As6Ga4In3Sb (Cm, No. 8)
functional: SevenNet-l3i5+D3(BJ) (machine-learned potential)
volume of the unit cell (28 atoms): 728.2 Å³
volume per atom: 26.01 Å³

B4HfNb (Immm, No. 71)
functional: r2SCAN meta-GGA
unit cell volume: 114.5 Å³
number of atoms in the cell: 12

AgAl2AsSe2 (I-4m2, No. 119)
functional: PET-OMat-S (machine-learned potential)
volume of the conventional unit cell (Z = 2): 297.2 Å³

GeSi6C7 (I-4m2)
functional: r2SCAN meta-GGA
unit-cell volume (28 atoms): 295.4 Å³
volume per atom: 10.55 Å³

Ni8Rh4Y5 (I-4m2, No. 119)
functional: DFT (PBEsol)
volume of the conventional unit cell (Z = 2): 544.0 Å³

Nb2Se (P4/nmm, No. 129)
functional: r2SCAN+rVV10
cell volume V (Z = 2): 114.1 Å³
volume per atom: 19.01 Å³

β-SnF2 (P212121)
functional: DFT (PBEsol)
unit cell volume: 210.3 Å³
number of atoms in the cell: 12
volume per atom: 17.52 Å³

Pb3S2Se (P-3m1, No. 164)
functional: DFT (PBEsol)
unit cell volume (6 atoms): 158.7 Å³

C3HfTi3 (Cmcm, No. 63)
functional: SOGGA
conventional cell volume: 329.5 Å³
number of formula units Z: 4

MgZn3S4 (P-43m)
functional: SCAN
volume of the unit cell (8 atoms): 160.7 Å³
volume per atom: 20.09 Å³

Ag5Co4Sn3 (P3m1, No. 156)
functional: MACE-MPA-0 (machine-learned potential)
cell volume V (Z = 1): 197.4 Å³
volume per atom: 16.45 Å³

AsPTe3 (C2/m)
functional: r2SCAN+D3(BJ)
cell volume V (Z = 4): 558.3 Å³